[PBE linear response] Li2ReO3 (space group C2/m), transition: Néel: Curie-Weiss temperature from linear response = -559 K, energy width of the spin-wave dispersion from a linear-response (LR) calculation = 479 meV, magnon velocity vm calculated by the linear-response method = 264.6 km/s
[r2SCAN-D4] CH3Cl: E_latt = 34.1 kJ mol⁻¹, molar volume (VM) = 35.0 cm³/mol, D_calc = 1.44 g/cm^3